DFT results

- MoReS4 (space group Pm), sheet, 2 layers: r²SCAN+D3(BJ)-ATM cleaving energy 0.3 J/m²
- Mg0.125Cd0.125Zn0.75O/Mg0.3125Zn0.6875O heterojunction on ZnO(0001): HSE06+SOC (remark: this method failed a lab check: barrier for holes) valence band discontinuity ΔEv (positive if higher in the first layer) 0.173 eV
- PbMgMnCl6 (space group P-31c): r²SCAN+U+rVV10 maximum local spin magnetic moment μ_spin within a sphere 4.49 μB
- monoclinic Ba3Ag2Ga4 (space group No. 12): r²SCAN ωp 2.95 eV, rms band velocity at the Fermi level 4.17 ×10⁵ m/s, ρλ 26.5 ×10⁻¹⁶ Ω m², minimum plasma frequency 1.40 eV, plasma frequency along the direction where it is highest 3.91 eV, best-axis ρλ 16.0 ×10⁻¹⁶ Ω m²
- monoclinic Ba8CuAu2 (space group No. 12): r²SCAN first-neighbor distance r(Ba–Au) 3.25 angstrom, first-neighbor distance r(Ba–Cu) 3.26 angstrom
- hexagonal LaRh6Si3Sb (space group No. 187): r²SCAN unscreened Drude ħω_p 3.36 eV, minimum principal-axis bare plasma energy ħω_p,min 3.01 eV, lowest-energy plasmon 17.72 eV, absorptance averaged over the solar spectrum in the opaque limit 47 %, visible light transmission (VLT) through a 10 nm film 24 %, bandwidth of hyperbolic dispersion 0.00 eV
- hexagonal La2Pd2GeAs (space group No. 187): r²SCAN elastic stiffness C11 161 GPa, elastic stiffness C12 103 GPa, elastic stiffness C13 61.5 GPa, elastic stiffness C33 113 GPa, elastic stiffness C44 34.9 GPa
- monoclinic TiRh2Al5 (space group No. 8), in the unit cell of TiNi2Al5: AM05 calculated electronic band gap 0.0 eV
- monoclinic Cs2BaHgBr6 (space group No. 14): r²SCAN+rVV10 first-neighbor distance r(Hg–Br) 2.80 angstrom, first-neighbor distance r(Ba–Br) 3.14 angstrom, first-neighbor distance r(Cs–Br) 3.59 angstrom
- PtHg4 (space group Im-3m), holes: HSE06+SOC thermopower S with 1e+18 carriers/cm³ at 900 K 41 μV K⁻¹, thermopower S with 1e+19 carriers/cm³ at 900 K 41 μV K⁻¹, thermopower S with 1e+20 carriers/cm³ at 900 K 41 μV K⁻¹, thermopower S with 1e+21 carriers/cm³ at 900 K 37 μV K⁻¹
- tetragonal ZrMo3 (space group No. 123): r²SCAN average Bader volume per Zr atom 14.2 Å^3, average Bader volume per Mo atom 17.9 Å^3
- SrNb2O3(PO4)2 (space group R-3m), electrons: r²SCAN+SOC thermopower S with 1e+18 carriers/cm³ at 900 K -780 μV K⁻¹, thermopower S with 1e+19 carriers/cm³ at 900 K -582 μV K⁻¹, thermopower S with 1e+20 carriers/cm³ at 900 K -388 μV K⁻¹, thermopower S with 1e+21 carriers/cm³ at 900 K -211 μV K⁻¹